r²SCAN+rVV10 run on Tl3AuTeO5 in P-1 finished: conventional cell volume (20 atoms) = 342.0 Å³
PET-MAD-S 1.6 (machine-learned potential) run on Pb4Hg4Se7S in P3m1 finished: conventional cell volume = 476.3 Å³, number of formula units Z = 1
PBEsol run on tetragonal NdScGe in I4/mmm, tetragonal finished: unit cell volume = 285.2 Å³, number of formula units Z = 4, volume per atom = 23.77 Å³
r²SCAN run on tetragonal LuBi3O6 in I-42m, tetragonal finished: cell volume = 1332 Å³, number of formula units Z = 8